With r²SCAN, we obtain for NaBi(SeO4)2 in C2/m a field gradient Vzz (Na) of -1.03 ×10²¹ V/m², a field gradient's asymmetry (Na) of 0.37, a quadrupole coupling size (Na) of 2.59 MHz, a highest NQR line (Na) of 1.32 MHz, a field gradient Vzz (Bi) of 4.82 ×10²¹ V/m² and a field gradient's asymmetry (Bi) of 0.79. With r²SCAN, we obtain for Hf2Ti3C4 in C2/m a field gradient Vzz (Hf) of -19.9 ×10²¹ V/m², a field gradient's asymmetry (Hf) of 0.55, a quadrupole coupling size (Hf) of 1622 MHz and a highest NQR line (Hf) of 336 MHz.